monoclinic Cm2OS2 (P2_1/c, no. 14) was studied in r²SCAN, where its total moment μ_tot equals 0.00 μB per formula unit.
Within HSE, Re(Si) in glassy O63.64La18.18Si18.18 (average over sites) (remark: this method missed its lab check; a learned potential made the glass) is found to have a vertical defect level above Ev, charge state 0 to -1 of 5.27 eV, a vertical trap depth below the conduction band edge for q = 0 → -1 of 0.56 eV, a vertical defect level above Ev, charge state -1 to 0 of 2.57 eV and a vertical trap depth below the conduction band edge for q = -1 → 0 of 3.27 eV.
amorphous hafnium niobium tantalum oxide (Nb/(Hf+Nb+Ta) = 0.31, Ta/(Hf+Nb+Ta) = 0.17) was studied in r2SCAN+rVV10 (remark: a learned potential made the glass), where its density (d) equals 7.283 g/cc, its Young's modulus (Y) equals 106.508 GPa, its average cation coordination number equals 5.962, its average bond distance equals 2.037 Å and its energy of formation equals -3.292 eV per atom.
Within r²SCAN, ScV2Ge (P42/n) is found to have a net spin moment of 0.0 μB per atom.
orthorhombic YOHS (Pnma, no. 62) was studied in TASK, where its computed smallest vertical gap minus fundamental gap at the TASK level equals 0.00 eV.
tetragonal Pt3KP (P4mm, no. 99) was studied in GGA-PBEsol, where its E_form equals -0.4 eV per atom.
Within HSE, CsLi4NbO5 (P-1) is found to have a computed E_gap of 5.3 eV.
TiIrRhIn (I-4m2) was studied in PET-OMAD-S (machine-learned potential), where its mean atomic volume equals 15 Å3/atom.
orthorhombic TiFe2Si (Cmcm, no. 63) was studied in r²SCAN, where its shear modulus equals 162 GPa and its Young's modulus (Y) equals 398 GPa.
Within r²SCAN, the Si(Ga)-Te(P) complex in GaP is found to have a metastable (+2/+1) level relative to the valence band maximum of 1.27 eV and a metastable (+1/0) level relative to the valence band maximum of 1.15 eV.
Within r²SCAN, Ba2Zn3Ga (Cm) is found to have a shear modulus of 15.2 GPa, a Young's modulus (Y) of 39.0 GPa, a transverse contraction ratio of 0.28, a theoretical density of 5.31 g/cc and a bulk modulus −V(∂P/∂V) of 28.8 GPa.
SiSn (Pnnm) was studied in GGA-PBEsol, where its mean atomic volume equals 27 Å3/atom.
tetragonal PaCaLiF8 (I-4, no. 82) was studied in r²SCAN, where its ⟨q_Bader⟩(Li) equals 0.92 e, its ⟨q_Bader⟩(Ca) equals 1.71 e, its ⟨q_Bader⟩(Pa) equals 3.32 e and its ⟨q_Bader⟩(F) equals -0.74 e.
Within rev-vdW-DF2, rhombohedral ZnSiN2 (R3m, no. 160) (biaxially strained by -1% in the (10-10) plane) is found to have a mean atomic volume of 10 Å3/atom.
As(Se) in monoclinic Sc2Se3 (C2/m, no. 12) (Wyckoff position 8j (0.25, 0.34, 0.76)) was studied in r2SCAN with HSE06 band edges, where its unpaired-electron count n_unp at a net charge of +1 equals 2, its unpaired-electron count n_unp at a net charge of 0 equals 1 and its unpaired-electron count n_unp at a net charge of -1 equals 0.00.
Within r2SCAN+SOC, triclinic AuSeO3 (P-1, no. 2) (remark: The undoped crystal's own electrons and holes change the coefficient by 10 μV/K or more up to 10¹⁸ per cm³ at 900 K, and the second set's often at heavier doping and lower temperature too. Those values hang on the gap, and on giving electrons and holes the same relaxation time. r2SCAN usually makes a gap too narrow. HSE06 gives these bands a gap of 2.17 eV) is found to have a 600 K thermoelectric power (TEP) without doping of -99 μV K⁻¹ and a 900 K thermoelectric power (TEP) without doping of -55 μV K⁻¹.
Within r²SCAN, tetragonal Ta3Am2FrO10 (P4/mmm, no. 123) is found to have an Am 6d projected DOS at the Fermi level (states/eV per Am atom) of 0.013, an Am 5f projected DOS at the Fermi level (states/eV per Am atom) of 1.63, a Ta 5d projected DOS at the Fermi level (states/eV per Ta atom) of 0.029 and an O 2p projected DOS at the Fermi level (states/eV per O atom) of 0.021.
O(N) in monoclinic C9H5N3 (P2_1/c, no. 14) (4e (0.27, 0.08, 0.11), μi from equilibrium with the host's decomposition phases) was studied in r2SCAN+rVV10 with HSE06 band edges (remark: further charges may be stable), where its defect formation energy ΔHD,q (q = +1, EF = EV) equals 0.42 eV, its defect formation energy ΔHD,q (q = 0, EF = EV) equals 1.66 eV and its defect formation energy ΔHD,q (q = -1, EF = EV) equals 5.52 eV.
Holes in the valence band of orthorhombic PtSiSb (Pbca, no. 61) was studied in HSE06+SOC, where its Seebeck coefficient α for a doping density of 1e+18/cm³ at 600 K equals 307 μV K⁻¹, its Seebeck coefficient α for a doping density of 1e+19/cm³ at 600 K equals 402 μV K⁻¹, its Seebeck coefficient α for a doping density of 1e+20/cm³ at 600 K equals 232 μV K⁻¹ and its Seebeck coefficient α for a doping density of 1e+21/cm³ at 600 K equals 79 μV K⁻¹.
Experimentally, Cu2S (phase not stated) has a density of 5.6 g/cm³ (293 to 298 K). Within r²SCAN, orthorhombic Cu2S (Pnma, no. 62) is found to have a shear modulus of 21.1 GPa, a Young's modulus (Y) of 57.2 GPa, a transverse contraction ratio of 0.36, a theoretical density of 5.82 g/cc, a bulk modulus −V(∂P/∂V) of 58.1 GPa and a universal anisotropy index A^U of 2.9.
Within HSE, ordered Hf0.5Zr0.5O2 (P2_12_12, no. 18) is found to have a computed E_gap of 6.1 eV.
ZnGeAs2(100)/AlInAs2(001) [zincblende (100)], coincidence cell 3 was studied in r2SCAN+rVV10, where its closest approach of atoms across the junction equals 2.43 Å.
Within r²SCAN, monoclinic BaB4O6F2 (Cc, no. 9) is found to have a ⟨q_Bader⟩(Ba) of 1.74 e, a ⟨q_Bader⟩(B) of 2.45 e, a ⟨q_Bader⟩(O) of -1.63 e and a ⟨q_Bader⟩(F) of -0.86 e.
Within HSE06+SOC, holes in the valence band of cubic RuTaAs (F-43m, no. 216) is found to have a highest power factor normalised by the relaxation time at 300 K of 23 ×10¹⁰ W/(m K² s), a highest power factor normalised by the relaxation time at 600 K of 70 ×10¹⁰ W/(m K² s) and a highest power factor normalised by the relaxation time at 900 K of 120 ×10¹⁰ W/(m K² s).